Calculated properties

We ran r2SCAN on CaCo₄Sb₁₂ in Im3̄, no. 204 and found that its unit cell volume (34 atoms) is 766.0 Å³. When SiTeTi in P4/nmm, no. 129 is calculated with r2SCAN+D4, the unit cell volume (6 atoms) is 121.8 Å³. We ran PET-OMAD-S (machine-learned potential) on Os₂P₁₂Ru in P1̄, no. 2 and found that its unit cell volume (15 atoms) is 231.0 Å³. We ran WC on NiV₃Zr₂ in R3̄m, no. 166 and found that its unit cell volume (hexagonal axes, Z = 3) is 279.8 Å³. We ran PBE on Ge₃Mn₂Sc₃ in Cmcm, no. 63 and found that its unit cell volume (32 atoms) is 562.9 Å³. We ran r2SCAN on Ge₂Nb in Cmcm, no. 63 and found that its unit cell volume is 201.2 Å³ and its number of formula units Z is 4. When Ge₂Mg₅N₆ in Pmma, no. 51 is calculated with HSE06, the unit cell volume (26 atoms) is 306.0 Å³. When As₇Au₃Sn in P2₁/m, no. 11 is calculated with r2SCAN, the unit cell volume (Z = 2) is 503.8 Å³ and the volume per atom is 22.90 Å³. We ran PBEsol on AgSnZr₆ in Pm3̄, no. 200 and found that its unit cell volume (8 atoms) is 167.9 Å³. When AgAlTe₄Zn₂ in I4̄2m, no. 121 is calculated with HSEsol, the unit cell volume (16 atoms) is 461.6 Å³. We ran r2SCAN+D3(BJ) on AlBN₂ in P2₁/m, no. 11 and found that its unit cell volume (8 atoms) is 88.37 Å³. We ran r2SCAN on CrRhSn2 in Amm2 and found that its unit cell volume is 2931 Å³, its number of atoms in the cell is 152 and its volume per atom is 19.28 Å³. We ran r2SCAN+U on Cl₅Cs₃Ni in P6₃/mcm, no. 193 and found that its unit cell volume is 568.4 Å³, its number of atoms in the cell is 18 and its volume per atom is 31.58 Å³. When AlAuGa₂Ir₂Ti₃ in Amm2, no. 38 is calculated with r2SCAN, the unit cell volume is 277.7 Å³, the number of formula units Z is 2 and the volume per atom is 15.43 Å³. We ran optB88-vdW on fcc Cu and found that its unit cell volume (4 atoms) is 47.10 Å³. We ran PET-OMat-S (machine-learned potential) on Al₄As₃In₂N₃ in P3m1, no. 156 and found that its unit cell volume is 218.6 Å³ and its number of atoms in the cell is 12. We ran r2SCAN on Co₂PSi₃ in P4̄m2, no. 115 and found that its unit cell volume (6 atoms) is 74.28 Å³ and its volume per atom is 12.38 Å³. We ran r2SCAN on monoclinic CuF₂ and found that its unit cell volume (Z = 2) is 68.88 Å³. When AgBr₃INa₃ in Pm3̄m, no. 221 is calculated with HSE06, the unit cell volume is 223.7 Å³ and the number of atoms in the cell is 8. When CaMg₁₄Ta in P6̄m2, no. 187 is calculated with PBEsol, the unit cell volume (Z = 1) is 361.9 Å³. We ran r2SCAN+rVV10 on Ba8Bi3Sb2 in Cmmm and found that its unit cell volume (26 atoms) is 1192 Å³. When AlAs₆Ga₇In₄P₆ in P1, no. 1 is calculated with r2SCAN, the unit cell volume (24 atoms) is 558.5 Å³ and the volume per atom is 23.27 Å³. When Co₂Ni₅Pt₄ in Cm, no. 8 is calculated with r2SCAN, the unit cell volume (Z = 2) is 276.1 Å³. We ran r2SCAN on LiN₂Pa in P2/m, no. 10 and found that its unit cell volume is 118.8 Å³ and its number of formula units Z is 2. When Ag₂AsCa₃P₃ in Cm, no. 8 is calculated with r2SCAN, the unit cell volume is 390.4 Å³ and the number of formula units Z is 2. When ε-FeSi in P213 is calculated with PBEsol, the unit cell volume (8 atoms) is 85.36 Å³. We ran r2SCAN on Ga₂La₂MnRu in P4̄m2, no. 115 and found that its unit cell volume is 136.3 Å³ and its number of formula units Z is 1. When In₂NiSc₅ in Pbam, no. 55 is calculated with r2SCAN, the unit cell volume (Z = 2) is 343.7 Å³. We ran r2SCAN on Sr3CuNb2O9 in C2/m and found that its unit cell volume is 387.9 Å³ and its number of formula units Z is 2. We ran r2SCAN on TiSiSe in P4/nmm (remark: doubtful: it relaxed to a cell whose proportions differ from the given one's by over 8%) and found that its unit cell volume (Z = 2) is 104.6 Å³. We ran r2SCAN+rVV10 on Li2SnO3 in C2/m and found that its unit cell volume is 235.4 Å³ and its number of formula units Z is 4. We ran r2SCAN on Mg2TaPt3 in P4/mmm and found that its unit cell volume (6 atoms) is 94.38 Å³.